DFT results

EAM (force field) predicts that orthorhombic CoNi$_{4}$Au$_{3}$ (Cmmm) has a conventional cell volume of 212.4 Å³ and a number of atoms in the cell of 16.

HSE06 predicts that orthorhombic AgSc$_{2}$In (Pmmm) has a conventional cell volume of 85.50 Å³ and a number of formula units Z of 1.

SevenNet-0 (machine-learned potential) gives orthorhombic Hf$_{4}$Zr$_{2}$FeAs$_{2}$ (Amm2) a conventional cell volume of 343.6 Å³, a number of atoms in the cell of 18 and a volume per atom of 19.09 Å³.

PET-OMat-S (machine-learned potential) predicts that hexagonal Pb$_{3}$SeTe$_{2}$ (P$\bar{6}$m2) has a conventional cell volume (6 atoms) of 203.4 Å³.

r²SCAN+rVV10 gives cubic Li$_{7}$Cu$_{3}$AlGe$_{4}$ (P$\bar{4}$3m) a conventional cell volume of 207.3 Å³ and a number of atoms in the cell of 15.

PET-OMAD-S (machine-learned potential) predicts that tetragonal La$_{2}$PTe (P4/mmm) has a conventional cell volume of 119.4 Å³ and a number of formula units Z of 1.

Tersoff (force field) predicts that trigonal C$_{7}$Si (P3m1) (remark: doubtful: it relaxed to a cell whose proportions differ from the given one's by over 8%) has a conventional cell volume (8 atoms) of 55.47 Å³.

HSE06 gives Li6AsBi (P-6m2) a conventional cell volume of 145.9 Å³, a number of formula units Z of 1 and a volume per atom of 18.24 Å³.

PBE0 gives orthorhombic LiAlF$_{4}$ (Cccm) a conventional cell volume (24 atoms) of 287.3 Å³ and a volume per atom of 11.97 Å³.

LDA predicts that orthorhombic TiHf$_{2}$NbO$_{8}$ (Cmm2) has a conventional cell volume of 275.0 Å³ and a number of atoms in the cell of 24.

r2SCAN predicts that tetragonal KLiHgSe$_{2}$ (I$\bar{4}$m2) has a conventional cell volume of 260.0 Å³ and a number of atoms in the cell of 10.

PBE gives monoclinic As$_{2}$O$_{3}$ (P2$_{1}$/c) a conventional cell volume (20 atoms) of 379.2 Å³.

r²SCAN+D3(BJ)-ATM predicts that Ti2NbCN2 (I4/mmm) has a conventional cell volume (Z = 2) of 120.9 Å³.

r²SCAN+rVV10 gives tetragonal KNiVS$_{4}$ (P4$_{2}$/mnm) a conventional cell volume (28 atoms) of 677.3 Å³ and a volume per atom of 24.19 Å³.

r2SCAN gives monoclinic double perovskite Sr$_{2}$CaMoO$_{6}$ a conventional cell volume of 275.8 Å³ and a number of formula units Z of 2.

r²SCAN+rVV10 gives ZrNbMo (I4mm) a conventional cell volume of 111.7 Å³ and a number of formula units Z of 2.